r2SCAN+rVV10 predicts that Ba2 Bi5 Ga1 (I4mm) has a second-order elastic constant C44 of 14.8 GPa and a second-order elastic constant C66 of 5.1 GPa.
DFT (r2SCAN) gives glassy Al9Zn3.2Te23.7O64.1 (remark: a learned potential made the glass) a static relative permittivity of 16.105.
r2SCAN+rVV10 gives La3Sb2Te (P-3m1) a barycentre of the filled part of the Sb 5p band referenced to the Fermi energy of -2.32 eV, a Te 5s PDOS per atom integrated over occupied states of 1.6, a barycentre of the filled part of the Te 5s band referenced to the Fermi energy of -12.08 eV, a Te 5p PDOS per atom integrated over occupied states of 4.5 and a barycentre of the filled part of the Te 5p band referenced to the Fermi energy of -3.84 eV.
PET-OMat-S (machine-learned potential) predicts that C1 N3 Nb1 Ti3 (Amm2) has a min. optical phonon freq. at Γ (imag. as negative) of 150.9 1/cm.
r2SCAN+rVV10 predicts that Ba2 Ca1 Se3 (P-3m1) (absolute temperature 600 K) has a 3rd-order/2nd-order force ratio in percent for thermal displacements with classical statistics of 26, a Γ_4ph as a percentage of Γ_total for heat-carrying phonons of 16 and a wave-like tunneling share of κL in percent of 7.
r2SCAN with HSE06 band edges predicts that the Nd_Mg defect in clinopyroxene MgGeO3 (Wyckoff position 4e (0, 0.73, 0.25), at the chemical potential limit most favorable to the defect) (remark: further charges may be stable) has a formation energy with the Fermi level at midgap of 0.91 eV.
r2SCAN+SOC gives CuAu-type CuInTe2 (remark: The undoped crystal's own electrons and holes change the coefficient by 10 μV/K or more up to 10¹⁸ per cm³ at 300 K, up to 10¹⁹ at 600 K and up to 10²⁰ at 900 K, and the second set's often at heavier doping and lower temperature too. Those values, of which some even have their sign reversed, hang on the gap, and on giving electrons and holes the same relaxation time. r2SCAN usually makes a gap too narrow. HSE06 gives these bands a gap of 0.63 eV) an undoped electrical conductivity over relaxation time along the a axis at 300 K of 0.023 ×10¹⁸ per Ω m s, an undoped electrical conductivity over relaxation time along the a axis at 600 K of 0.52 ×10¹⁸ per Ω m s, an undoped electrical conductivity over relaxation time along the a axis at 900 K of 1.9 ×10¹⁸ per Ω m s, an intrinsic c-axis conductivity normalised by the relaxation time τ at 300 K of 0.023 ×10¹⁸ per Ω m s, an intrinsic c-axis conductivity normalised by the relaxation time τ at 600 K of 0.50 ×10¹⁸ per Ω m s and an intrinsic c-axis conductivity normalised by the relaxation time τ at 900 K of 1.8 ×10¹⁸ per Ω m s.
r2SCAN+rVV10 gives Ca(BC4N4)2·3H2O (P-1) an incompressibility of 8 GPa.